r2SCAN+U shifted to the HSE06 gap run on Ti2O3 (space group Immm, no. 71) finished: calculated blueshift of the absorption onset from the bandgap = 0.42 eV, lowest photon energy with direct absorption coefficient α_dir ≥ 10 μm⁻¹ = 4.06 eV, direct absorption coefficient at 589 nm = 2.1 per μm, ideal PCE at 0.5 μm absorber thickness (direct transitions only) = 18.5 %
r2SCAN+rVV10 shifted to the HSE06 gap run on Cu2MnSnTeSe3 (space group Cm, no. 8) finished: calculated blueshift of the absorption onset from the bandgap = 0.03 eV, lowest photon energy with direct absorption coefficient α_dir ≥ 10 μm⁻¹ = 1.55 eV, direct absorption coefficient at 589 nm = 21 per μm, ideal PCE at 0.5 μm absorber thickness (direct transitions only) = 26.2 %
r2SCAN+rVV10 shifted to the HSE06 gap run on Na2HgSnSe4 (space group I-4, no. 82) finished: calculated blueshift of the absorption onset from the bandgap = 0.09 eV, lowest photon energy with direct absorption coefficient α_dir ≥ 10 μm⁻¹ = 2.85 eV, direct absorption coefficient at 589 nm = 1.4 per μm, ideal PCE at 0.5 μm absorber thickness (direct transitions only) = 20.9 %
r2SCAN+rVV10 shifted to the HSE06 gap run on Ti2PS10 (space group P21212, no. 18) finished: calculated blueshift of the absorption onset from the bandgap = 0.20 eV, lowest photon energy with direct absorption coefficient α_dir ≥ 10 μm⁻¹ = 3.21 eV, direct absorption coefficient at 589 nm = 4.2 per μm, ideal PCE at 0.5 μm absorber thickness (direct transitions only) = 21.6 %
r2SCAN+U shifted to the HSE06 gap run on Fe2Ge3O8 (space group C2/m, no. 12) finished: calculated blueshift of the absorption onset from the bandgap = 1.42 eV, lowest photon energy with direct absorption coefficient α_dir ≥ 10 μm⁻¹ = 5.44 eV, direct absorption coefficient at 589 nm = 0.00 per μm, ideal PCE at 0.5 μm absorber thickness (direct transitions only) = 1.8 %
r2SCAN+rVV10 shifted to the HSE06 gap run on NpI2Br2 (space group P2/m, no. 10) finished: calculated blueshift of the absorption onset from the bandgap = 0.18 eV, lowest photon energy with direct absorption coefficient α_dir ≥ 10 μm⁻¹ = 2.14 eV, ideal PCE at 0.5 μm absorber thickness (direct transitions only) = 23.1 %
r2SCAN+rVV10 shifted to the HSE06 gap run on NbBr2Cl2 (space group Immm) finished: calculated blueshift of the absorption onset from the bandgap = 0.51 eV, lowest photon energy with direct absorption coefficient α_dir ≥ 10 μm⁻¹ = 3.39 eV, direct absorption coefficient at 589 nm = 0.56 per μm, ideal PCE at 0.5 μm absorber thickness (direct transitions only) = 11.6 %
r2SCAN+U shifted to the HSE06 gap run on TlMnO3 (space group C2/c, no. 15) finished: calculated blueshift of the absorption onset from the bandgap = 0.22 eV, lowest photon energy with direct absorption coefficient α_dir ≥ 10 μm⁻¹ = 2.28 eV, direct absorption coefficient at 589 nm = 4.0 per μm, ideal PCE at 0.5 μm absorber thickness (direct transitions only) = 25.4 %
r2SCAN+rVV10 shifted to the HSE06 gap run on V2MoO8 (space group Cmm2) finished: calculated blueshift of the absorption onset from the bandgap = 0.93 eV, lowest photon energy with direct absorption coefficient α_dir ≥ 10 μm⁻¹ = 3.56 eV, direct absorption coefficient at 589 nm = 0.00 per μm, ideal PCE at 0.5 μm absorber thickness (direct transitions only) = 3.2 %
r2SCAN+rVV10 shifted to the HSE06 gap run on Rb4Ce3NpS8 (space group R-3m, no. 166) finished: calculated blueshift of the absorption onset from the bandgap = 0.14 eV, lowest photon energy with direct absorption coefficient α_dir ≥ 10 μm⁻¹ = 2.84 eV, direct absorption coefficient at 589 nm = 0.75 per μm, ideal PCE at 0.5 μm absorber thickness (direct transitions only) = 18.3 %
r2SCAN+rVV10 shifted to the HSE06 gap run on RbTlTeSe4 (space group Cm) finished: calculated blueshift of the absorption onset from the bandgap = 0.22 eV, lowest photon energy with direct absorption coefficient α_dir ≥ 10 μm⁻¹ = 1.74 eV, direct absorption coefficient at 589 nm = 15 per μm, ideal PCE at 0.5 μm absorber thickness (direct transitions only) = 25.8 %
r2SCAN+rVV10 shifted to the HSE06 gap run on Na2PuSnCl8 (space group P2/m, no. 10) finished: calculated blueshift of the absorption onset from the bandgap = 0.01 eV, lowest photon energy with direct absorption coefficient α_dir ≥ 10 μm⁻¹ = 0.31 eV, direct absorption coefficient at 589 nm = 0.81 per μm, ideal PCE at 0.5 μm absorber thickness (direct transitions only) = 0.3 %
r2SCAN+U+rVV10 shifted to the HSE06 gap run on TlMnPdCl6 (space group P1, no. 1) finished: calculated blueshift of the absorption onset from the bandgap = 0.07 eV, lowest photon energy with direct absorption coefficient α_dir ≥ 10 μm⁻¹ = 1.76 eV, direct absorption coefficient at 589 nm = 8.6 per μm, ideal PCE at 0.5 μm absorber thickness (direct transitions only) = 27.3 %
r2SCAN+rVV10 shifted to the HSE06 gap run on Ba2HfSe3S (space group Immm) finished: calculated blueshift of the absorption onset from the bandgap = 0.31 eV, lowest photon energy with direct absorption coefficient α_dir ≥ 10 μm⁻¹ = 2.56 eV, direct absorption coefficient at 589 nm = 0.82 per μm, ideal PCE at 0.5 μm absorber thickness (direct transitions only) = 19.9 %
r2SCAN shifted to the HSE06 gap + SOC run on AuNpO5 (space group C2/m) finished: calculated blueshift of the absorption onset from the bandgap = 0.56 eV, lowest photon energy with direct absorption coefficient α_dir ≥ 10 μm⁻¹ = 2.27 eV, direct absorption coefficient at 589 nm = 3.7 per μm, ideal PCE at 0.5 μm absorber thickness (direct transitions only) = 14.8 %
r2SCAN+rVV10 shifted to the HSE06 gap run on Tl3Tm2YS6 (space group C2/m, no. 12) (remark: 4f levels left out) finished: calculated blueshift of the absorption onset from the bandgap = 1.39 eV, lowest photon energy with direct absorption coefficient α_dir ≥ 10 μm⁻¹ = 3.69 eV, direct absorption coefficient at 589 nm = 0.00 per μm, ideal PCE at 0.5 μm absorber thickness (direct transitions only) = 1.2 %